## trigonal BiTe [P-3m1, no. 164]
GFN1-xTB (tight binding) results
volume of the conventional unit cell (12 atoms): 371.2 Å³

## Ho3IrB7 [Cmcm]
r²SCAN results
volume of the unit cell (44 atoms): 506.4 Å³

## BaAl3 [Cmcm]
r²SCAN results
cell volume V (16 atoms): 420.2 Å³

## monoclinic KAgTa2Si4O14 [P21, no. 4]
r²SCAN results
unit cell volume: 570.2 Å³
number of formula units Z: 2

## monoclinic PdAl15W8O48 [C2, no. 5]
HSE results
unit cell volume: 1345 Å³
number of formula units Z: 2

## 4H-Cu [P63/mmc]
GFN1-xTB (tight binding) results
volume of the conventional unit cell: 55.92 Å³
number of atoms in the cell: 4

## orthorhombic ZrNbSi2 [Pmc21, no. 26]
MACE-MPA-0 (machine-learned potential) results
cell volume: 132.1 Å³
number of formula units Z: 2
volume per atom: 16.51 Å³

## Cs2GeP2 [Ibam]
GGA-PBE results
unit cell volume (Z = 4): 712.6 Å³
volume per atom: 35.63 Å³

## monoclinic LiWO3(OH)·H2O [P21, no. 4]
r2SCAN+rVV10 results
unit cell volume (Z = 2): 189.0 Å³

## Na2RaSnSe4 [I-42m]
HSE results
volume of the unit cell: 498.2 Å³
number of formula units Z: 2
volume per atom: 31.14 Å³

## SrAu2Sn2 [P21/m]
PET-OMat-S (machine-learned potential) results
unit cell volume (Z = 2): 260.4 Å³

## monoclinic CsSrCrS4 [P21/m, no. 11]
r2SCAN+rVV10 results
conventional cell volume (Z = 2): 382.1 Å³
volume per atom: 27.29 Å³

## Ta2NbN5 [Cmc21]
GGA-PBEsol results
unit cell volume: 405.5 Å³
number of atoms in the cell: 32

## monoclinic BaSrSn3O8 [Cm, no. 8]
PBEsol+D3 results
volume of the unit cell (26 atoms): 404.8 Å³

## tetragonal Ba2HgSe2F2 [P-4m2, no. 115]
WC results
cell volume V: 171.6 Å³
number of atoms in the cell: 7

## Cu3MgFe2O8 [R-3m]
r2SCAN+U results
unit-cell volume (hexagonal axes): 428.0 Å³
number of atoms in the cell: 42

## triclinic BaCaNb4O8 [P-1, no. 2]
r²SCAN results
conventional cell volume: 376.3 Å³
number of formula units Z: 2

## rhombohedral AlIn3AsSb3 [R3m, no. 160]
r²SCAN results
cell volume (hexagonal axes, 24 atoms): 765.1 Å³

## cubic CrSi [P213, no. 198]
GGA-PBEsol results
unit cell volume (8 atoms): 94.61 Å³

## HfWC2 [R-3m]
AM05 results
conventional cell volume (hexagonal axes, 12 atoms): 132.1 Å³

## rhombohedral In2TeS [R3m, no. 160]
r2SCAN+D3(BJ) results
cell volume V (hexagonal axes): 373.5 Å³
number of atoms in the cell: 12

## InGaAlAs3 [Pmn21]
PET-OMAD-S (machine-learned potential) results
unit cell volume: 294.3 Å³
number of formula units Z: 2
volume per atom: 24.52 Å³

## orthorhombic TiCu5 [Cmmm, no. 65]
r2SCAN+SOC results
unit cell volume (Z = 2): 148.2 Å³

## orthorhombic NbWAl [Imma, no. 74]
N12 results
unit cell volume (Z = 4): 196.9 Å³

## alpha-Nb2C [Pnma, no. 62]
r²SCAN results
unit cell volume (12 atoms): 168.8 Å³
volume per atom: 14.07 Å³

## monoclinic SiTeSe [C2/m, no. 12]
r2SCAN+rVV10 results
unit cell volume: 353.6 Å³
number of formula units Z: 4
volume per atom: 29.47 Å³

## monoclinic MoReSe4 [Cm, no. 8]
PBE+D3(BJ) results
volume of the unit cell (12 atoms): 234.9 Å³

## tetragonal CdIrZn2 [I-4m2, no. 119]
r2SCAN+SOC results
unit cell volume: 120.8 Å³
number of formula units Z: 2
volume per atom: 15.11 Å³

## YCu5 [F-43m]
rSCAN results
unit cell volume (24 atoms): 341.6 Å³

## rhombohedral Zn2ZrTiO6 [R3, no. 146]
MACE-MPA-0 (machine-learned potential) results
unit cell volume (hexagonal axes, 30 atoms): 343.4 Å³
volume per atom: 11.45 Å³

## Hg3BeSTe3 [R3m]
r²SCAN results
cell volume (hexagonal axes): 715.8 Å³
number of formula units Z: 3
volume per atom: 29.83 Å³

## CaScInGa [P4mm]
r²SCAN results
volume of the unit cell (4 atoms): 92.48 Å³